DFT results

We ran r²SCAN on Ba₂Ga(OH)₇ [C2/c] and found that its formation enthalpy is -1.75 eV/atom.